DFT results

[r2SCAN+rVV10] C14H18N2O5Zn (space group C2/c, no. 15): electron band mass = 5.50 m0
[r²SCAN] Ce3PuO8 (space group R-3m, no. 166): electron band mass = 14.00 m0